Calculated properties

r2SCAN run on Mn4Ni8Ga3Ge (R-3m) finished: Mn 3d electron count per atom (filled states) = 5.6, band center ε_3d − E_F of occupied Mn states = -3.03 eV, Ni 3d electron count per atom (filled states) = 8.9, band center ε_3d − E_F of occupied Ni states = -2.37 eV, Ga 4s electron count per atom (filled states) = 1.3, band center ε_4s − E_F of occupied Ga states = -7.88 eV
r2SCAN run on BiSF(11-20) slab (P63mc), 6.0-Å-thick slab finished: surface energy per unit area = 0.46 J/m2
r2SCAN+SOC run on Ni5Pt6Sb (Immm) finished: μ₀M_spin = 0.39 T
r2SCAN+SOC run on LuAg2ScO4 (P-3m1) finished: band gap E_g including spin-orbit coupling (r2SCAN) = 2.49 eV